Simulation summary

Formula & Symmetry & Method & Elastic compliance sum S11 + S12 at 0 K [1/TPa] & Elastic compliance S13 at 0 K [1/TPa] & Elastic compliance S33 at 0 K [1/TPa] \\
\hline
beta-V3S & - & r2SCAN & 3.00 & -1.30 & 4.00 \\
NbP & I41md & r2SCAN & 2.64 & -1.18 & 4.68 \\